First-principles data

formula; symmetry; functional; result
C16H16O5; C2, no. 5; r2SCAN+rVV10; "average QTAIM atomic volume of C 8.2 Å³; average QTAIM atomic volume of H 5.9 Å³; average QTAIM atomic volume of O 16.4 Å³"
Al1 Au3 Ba4; Pmm2, no. 25; r²SCAN; "average QTAIM atomic volume of Ba 32.2 Å³; average QTAIM atomic volume of Au 39.4 Å³; average QTAIM atomic volume of Al 32.0 Å³"